Calculated properties

Crystal, Space group, Method, Result
YCuOSe, No. 129, LDA, unit-cell volume 122.2 Å³; number of formula units Z 2
Cr₂(SO₄)₃, No. 148, rVV10, "conventional cell volume (hexagonal axes, Z = 6) 1282 Å³"
Ra2MgCl6, Fm-3m, r2SCAN0, unit cell volume (36 atoms) 951.1 Å³
UAs2O6, C2/m, r2SCAN+rVV10, unit cell volume (18 atoms) 245.2 Å³
LaYRu₂Ga₂, No. 164, r2SCAN, unit cell volume 125.5 Å³; number of formula units Z 1
Sb₃Al₄P₄As₃, No. 160, PBE, unit cell volume (hexagonal axes) 1029 Å³; number of formula units Z 3; volume per atom 24.50 Å³
C15 ScAl₂, -, vdW-DF-cx, volume of the unit cell (24 atoms) 429.8 Å³; volume per atom 17.91 Å³
Ca₂AlNbO₆, No. 225, HSE06, cell volume V (Z = 4) 448.6 Å³
MgAg₃Sn, No. 63, r2SCAN+rVV10, unit cell volume 371.6 Å³; number of atoms in the cell 20
ZnIn₃AsSe₄, No. 1, r2SCAN, unit cell volume (Z = 1) 251.8 Å³
Hf₂ZrPd₄Ge₂Si₂, No. 71, PBEsol, cell volume V 353.3 Å³; number of formula units Z 2; volume per atom 16.06 Å³
In2B2P3As, Pm, PET-OMat-S (machine-learned potential), cell volume (Z = 1) 148.8 Å³; volume per atom 18.60 Å³